DFT results

## hexagonal Ti-Ni-Rh compound TiNi4Rh (space group No. 191)
r2SCAN results
Ti 3d electron count per atom (filled states): 2.9
occupied Ti 3d band center relative to the Fermi level: -2.63 eV
Ni 3d electron count per atom (filled states): 8.8
occupied Ni 3d band center relative to the Fermi level: -2.06 eV
Rh 4d electron count per atom (filled states): 8.4
occupied Rh 4d band center relative to the Fermi level: -3.22 eV

## tetragonal barium gold telluride BaAu2Te2 (space group No. 141)
r2SCAN+rVV10 results
Te 5p electron count per atom (filled states): 4.9
occupied Te 5p band center relative to the valence band maximum: -2.22 eV

## monoclinic MnRbPO4 (space group No. 4)
r2SCAN+U results
O 2p electron count per atom (filled states): 5.1
occupied O 2p band center relative to the valence band maximum: -3.75 eV

## monoclinic Ba-Sr-Pd compound BaSr3Pd (space group No. 7)
r2SCAN+rVV10 results
Ba 5p electron count per atom (filled states): 6.0
occupied Ba 5p band center relative to the Fermi level: -14.54 eV
Pd 4d electron count per atom (filled states): 9.7
occupied Pd 4d band center relative to the Fermi level: -3.13 eV

## tetragonal cerium copper antimonide CeCuSb2 (space group No. 129)
r2SCAN results
Ce 5d electron count per atom (filled states): 2.3
occupied Ce 5d band center relative to the Fermi level: -2.75 eV
Ce 4f electron count per atom (filled states): 1.2
occupied Ce 4f band center relative to the Fermi level: -0.39 eV
Cu 3d electron count per atom (filled states): 9.8
occupied Cu 3d band center relative to the Fermi level: -3.12 eV

## tetragonal Ca-In-Ga compound CaIn4Ga2 (space group No. 125)
r2SCAN results
In 5s electron count per atom (filled states): 1.1
occupied In 5s band center relative to the Fermi level: -5.43 eV
In 5p electron count per atom (filled states): 1.9
occupied In 5p band center relative to the Fermi level: -3.41 eV
Ga 4s electron count per atom (filled states): 1.1
occupied Ga 4s band center relative to the Fermi level: -6.97 eV

## Ta2RuTe4 (space group P-1)
r2SCAN+rVV10 results
Ru 4d electron count per atom (filled states): 7.4
occupied Ru 4d band center relative to the Fermi level: -2.56 eV
Ta 5d electron count per atom (filled states): 4.1
occupied Ta 5d band center relative to the Fermi level: -2.48 eV
Te 5s electron count per atom (filled states): 1.8
occupied Te 5s band center relative to the Fermi level: -11.48 eV

## monoclinic Ti-Ta-Ru compound TiTa6Ru2 (space group No. 12)
r2SCAN results
Ti 3d electron count per atom (filled states): 2.8
occupied Ti 3d band center relative to the Fermi level: -1.91 eV
Ta 5d electron count per atom (filled states): 4.0
occupied Ta 5d band center relative to the Fermi level: -2.23 eV
Ru 4d electron count per atom (filled states): 7.3
occupied Ru 4d band center relative to the Fermi level: -2.99 eV

## La2RuAg (space group P2/m)
r2SCAN results
La 5d electron count per atom (filled states): 2.2
occupied La 5d band center relative to the Fermi level: -2.08 eV
La 4f electron count per atom (filled states): 0.2
occupied La 4f band center relative to the Fermi level: -1.67 eV
Ru 4d electron count per atom (filled states): 7.4
occupied Ru 4d band center relative to the Fermi level: -1.92 eV

## cubic Sc-Ni-Ru-Sn compound ScNiRuSn (space group No. 216)
r2SCAN results
Sc 3d electron count per atom (filled states): 1.9
occupied Sc 3d band center relative to the Fermi level: -2.51 eV
Ni 3d electron count per atom (filled states): 8.9
occupied Ni 3d band center relative to the Fermi level: -2.43 eV
Ru 4d electron count per atom (filled states): 7.6
occupied Ru 4d band center relative to the Fermi level: -2.29 eV

## hexagonal hafnium manganese germanide HfMnGe (space group No. 189)
r2SCAN results
Hf 5d electron count per atom (filled states): 3.2
occupied Hf 5d band center relative to the Fermi level: -2.31 eV
Mn 3d electron count per atom (filled states): 5.7
occupied Mn 3d band center relative to the Fermi level: -2.54 eV
Ge 4s electron count per atom (filled states): 1.3
occupied Ge 4s band center relative to the Fermi level: -9.49 eV

## Cd(BF4)2 (space group C2/c)
r2SCAN results
Cd 4d electron count per atom (filled states): 10
occupied Cd 4d band center relative to the valence band maximum: -4.32 eV
B 2p electron count per atom (filled states): 0.8
occupied B 2p band center relative to the valence band maximum: -4.15 eV
F 2p electron count per atom (filled states): 5.6
occupied F 2p band center relative to the valence band maximum: -1.95 eV

## triclinic neodymium copper tungsten oxide NdCuW2O8 (space group No. 2)
r2SCAN results
O 2p electron count per atom (filled states): 4.8
occupied O 2p band center relative to the valence band maximum: -4.68 eV

## monoclinic cesium potassium iron oxide Cs2K4Fe2O5 (space group No. 12)
r2SCAN+U results
O 2p electron count per atom (filled states): 5.3
occupied O 2p band center relative to the valence band maximum: -1.84 eV

## monoclinic Ba-Sr-Ca compound Ba3Sr4Ca3 (space group No. 6)
r2SCAN results
Ba 5p electron count per atom (filled states): 6.0
occupied Ba 5p band center relative to the Fermi level: -14.69 eV

## Sc2TiZn6 (space group P6/mmm)
r2SCAN results
Sc 3d electron count per atom (filled states): 2.2
occupied Sc 3d band center relative to the Fermi level: -1.78 eV
Ti 3d electron count per atom (filled states): 3.2
occupied Ti 3d band center relative to the Fermi level: -1.37 eV
Zn 3d electron count per atom (filled states): 9.9
occupied Zn 3d band center relative to the Fermi level: -7.39 eV

## Sc2MnSn2 (space group C2/m)
r2SCAN results
Sn 5p electron count per atom (filled states): 3.3
occupied Sn 5p band center relative to the Fermi level: -2.99 eV

## CaY2Ir9 (space group R-3m)
r2SCAN results
Y 4d electron count per atom (filled states): 2.1
occupied Y 4d band center relative to the Fermi level: -2.74 eV
Ir 5d electron count per atom (filled states): 7.9
occupied Ir 5d band center relative to the Fermi level: -3.11 eV

## Ir(SO4)2 (space group C2/m)
r2SCAN+rVV10 results
Ir 5d electron count per atom (filled states): 6.8
occupied Ir 5d band center relative to the valence band maximum: -3.31 eV
S 3p electron count per atom (filled states): 1.3
occupied S 3p band center relative to the valence band maximum: -7.51 eV
O 2p electron count per atom (filled states): 4.7
occupied O 2p band center relative to the valence band maximum: -4.47 eV

## tetragonal scandium bismuth antimonide Sc4BiSb2 (space group No. 122)
r2SCAN results
Sb 5s electron count per atom (filled states): 1.6
occupied Sb 5s band center relative to the Fermi level: -10.07 eV
Sb 5p electron count per atom (filled states): 4.0
occupied Sb 5p band center relative to the Fermi level: -3.29 eV

## NaGaSeS (space group Cc)
r2SCAN+rVV10 results
Ga 4s electron count per atom (filled states): 1.0
occupied Ga 4s band center relative to the valence band maximum: -7.15 eV
Ga 4p electron count per atom (filled states): 1.7
Se 4p electron count per atom (filled states): 4.7
occupied Se 4p band center relative to the valence band maximum: -1.63 eV
S 3p electron count per atom (filled states): 4.8

## monoclinic C16H14O6Zn (space group No. 4)
r2SCAN+rVV10 results
O 2p electron count per atom (filled states): 4.8
occupied O 2p band center relative to the valence band maximum: -4.35 eV

## orthorhombic Y-Ga-Al compound YGaAl (space group No. 62)
r2SCAN results
Y 4d electron count per atom (filled states): 2.2
occupied Y 4d band center relative to the Fermi level: -2.00 eV
Ga 4s electron count per atom (filled states): 1.0
occupied Ga 4s band center relative to the Fermi level: -6.86 eV
Ga 4p electron count per atom (filled states): 2.4
occupied Ga 4p band center relative to the Fermi level: -2.80 eV

## orthorhombic La-Pt-Sn compound La3Pt4Sn4 (space group No. 71)
r2SCAN results
La 5d electron count per atom (filled states): 2.0
occupied La 5d band center relative to the Fermi level: -2.38 eV
La 4f electron count per atom (filled states): 0.2
occupied La 4f band center relative to the Fermi level: -1.74 eV
Pt 5d electron count per atom (filled states): 9.1
occupied Pt 5d band center relative to the Fermi level: -3.28 eV

## SrZnSb2 (space group P4/nmm)
r2SCAN+rVV10 results
Zn 3d electron count per atom (filled states): 10
occupied Zn 3d band center relative to the Fermi level: -7.93 eV
Sb 5s electron count per atom (filled states): 1.8
occupied Sb 5s band center relative to the Fermi level: -9.32 eV
Sb 5p electron count per atom (filled states): 4.2
occupied Sb 5p band center relative to the Fermi level: -2.64 eV

## triclinic C4H5N3I2 (space group No. 2)
r2SCAN+rVV10 results
C 2p electron count per atom (filled states): 2.8
occupied C 2p band center relative to the valence band maximum: -4.90 eV
H 1s electron count per atom (filled states): 0.7
occupied H 1s band center relative to the valence band maximum: -5.23 eV
N 2p electron count per atom (filled states): 3.1
occupied N 2p band center relative to the valence band maximum: -4.65 eV

## tetragonal Y-Mg-Pt compound YMg4Pt15 (space group No. 123)
r2SCAN results
Y 4d electron count per atom (filled states): 2.3
occupied Y 4d band center relative to the Fermi level: -3.44 eV
Pt 5d electron count per atom (filled states): 9.0
occupied Pt 5d band center relative to the Fermi level: -3.26 eV

## orthorhombic Ca-Pd-Sn compound CaPdSn2 (space group No. 63)
r2SCAN results
Pd 4d electron count per atom (filled states): 9.4
occupied Pd 4d band center relative to the Fermi level: -3.60 eV
Sn 5s electron count per atom (filled states): 1.6
occupied Sn 5s band center relative to the Fermi level: -7.49 eV
Sn 5p electron count per atom (filled states): 3.0
occupied Sn 5p band center relative to the Fermi level: -3.04 eV

## hexagonal Ca-Cr-Al compound Ca2CrAl3 (space group No. 194)
r2SCAN results
Cr 3d electron count per atom (filled states): 5.0
occupied Cr 3d band center relative to the Fermi level: -1.97 eV
Al 3p electron count per atom (filled states): 2.7
occupied Al 3p band center relative to the Fermi level: -2.36 eV

## orthorhombic AuSrBaGeSi2 (space group No. 69)
r2SCAN results
Ba 5p electron count per atom (filled states): 6.0
occupied Ba 5p band center relative to the Fermi level: -13.78 eV
Au 5d electron count per atom (filled states): 9.7
occupied Au 5d band center relative to the Fermi level: -5.27 eV
Ge 4s electron count per atom (filled states): 1.5
occupied Ge 4s band center relative to the Fermi level: -8.81 eV

## trigonal V-W-Ru compound V4W3Ru2 (space group No. 164)
r2SCAN results
V 3d electron count per atom (filled states): 3.8
occupied V 3d band center relative to the Fermi level: -2.40 eV
W 5d electron count per atom (filled states): 5.1
occupied W 5d band center relative to the Fermi level: -2.90 eV
Ru 4d electron count per atom (filled states): 7.2
occupied Ru 4d band center relative to the Fermi level: -3.50 eV

## L21 AlTiCu2
r2SCAN results
Cu 3d electron count per atom (filled states): 9.7
occupied Cu 3d band center relative to the Fermi level: -4.01 eV
Ti 3d electron count per atom (filled states): 3.1
occupied Ti 3d band center relative to the Fermi level: -2.36 eV
Al 3p electron count per atom (filled states): 2.9
occupied Al 3p band center relative to the Fermi level: -3.66 eV